Computed values

r2SCAN+U+rVV10 predicts that RbAgMnBr₆ (P312) has a conventional cell volume (9 atoms) of 303.4 Å³ and a volume per atom of 33.71 Å³.

PET-OMat-S (machine-learned potential) gives HfNiAl (P6̄2m) a unit cell volume (Z = 3) of 140.6 Å³ and a volume per atom of 15.62 Å³.

PBE+D3(BJ) gives WMoS₂Se₂ (P3m1) a unit cell volume of 222.4 Å³ and a number of formula units Z of 2.

DFT (PBEsol) gives BaCuSn2 (Cmcm) a volume of the conventional unit cell (Z = 4) of 422.1 Å³.

r2SCAN meta-GGA predicts that Cu2Ta2TeSe3 (P3m1) has a cell volume V (8 atoms) of 157.0 Å³ and a volume per atom of 19.63 Å³.

r2SCAN+U predicts that Li₃Mn₃CrO₈ (C2/m) has a unit cell volume of 285.9 Å³ and a number of formula units Z of 2.

DFT-LDA gives CuAsTe3 (Cmc21) a conventional cell volume of 543.8 Å³, a number of formula units Z of 4 and a volume per atom of 27.19 Å³.

DFT (PBE) predicts that CuPt-ordered In₂PAs has a unit cell volume (hexagonal axes) of 335.6 Å³ and a number of formula units Z of 3.

r2SCAN meta-GGA predicts that RbAgO2 (C2/c) has a volume of the conventional unit cell of 350.5 Å³ and a number of atoms in the cell of 16.

DFT (PBE) gives ScGaN₂ (P3m1) a unit cell volume of 52.90 Å³ and a number of formula units Z of 1.

MS2 gives Y₂ZnGa (P4/mmm) a cell volume (4 atoms) of 89.29 Å³.

DFT (PBE) predicts that CO2 (P6322) has a unit cell volume of 107.5 Å³ and a number of atoms in the cell of 12.

DFT (PBEsol) gives NiAg3 (I4/mmm) a unit cell volume of 120.3 Å³, a number of formula units Z of 2 and a volume per atom of 15.04 Å³.

r2SCAN meta-GGA predicts that zinc-blende BeS (F-43m) has a unit-cell volume of 115.7 Å³ and a number of atoms in the cell of 8.

PET-OMAD-S (machine-learned potential) predicts that SnGe (P6₃/mmc) has a cell volume of 94.33 Å³, a number of formula units Z of 2 and a volume per atom of 23.58 Å³.

r2SCAN+rVV10 predicts that GeSb2Se5 (C2/m) has a volume of the conventional unit cell (32 atoms) of 913.6 Å³.

r2SCAN meta-GGA predicts that Nb₁₀AgAu (C2/m) has a volume of the unit cell (Z = 2) of 426.2 Å³.

PET-OMat-S (machine-learned potential) gives U₂Ir₂In (P4/mbm) a cell volume (10 atoms) of 209.0 Å³.

r2SCAN meta-GGA gives cubic perovskite calcium titanium trioxide a conventional cell volume of 57.44 Å³ and a number of formula units Z of 1.

MACE-MPA-0 (a learned potential that was trained on PBE), at its own relaxed structure and not DFT's gives B2 thallium monochloride a conventional cell volume of 59.00 Å³, a number of atoms in the cell of 2 and a volume per atom of 29.50 Å³.

r2SCAN meta-GGA gives CsFe₂P₂ (I4/mmm) a volume of the unit cell (10 atoms) of 204.3 Å³.

PW91 predicts that In₄Ga₃P₅As₂ (R3m) has a volume of the conventional unit cell (hexagonal axes, Z = 3) of 1063 Å³.

HSE06 hybrid DFT predicts that indium orthophosphate (Pnma) has a conventional cell volume (Z = 4) of 300.5 Å³.

PET-OMat-S (machine-learned potential) gives Li₂MnCl₄ (I4̄) a unit cell volume (14 atoms) of 347.2 Å³.